| formula | symmetry | functional | result |
|---|---|---|---|
| CuTaGe | P4/nmm | DFT-PBEsol | volume of the unit cell 86.28 Å³; number of atoms in the cell 6 |
| CuMgY | P-62m | DFT-r2SCAN | cell volume V (Z = 3) 192.0 Å³ |